Computed values

We ran PBE+D3 on hexagonal antimony(V) chloride (space group P6₃/mmc, #194) and found that its computed minimum direct band gap is 1.43 eV.

When Sr4InGe3 (space group Pmm2) is calculated with r²SCAN, the phonon-limited electrical resistivity at 300 K in the lowest-resistivity direction is 26.74 uOhm cm.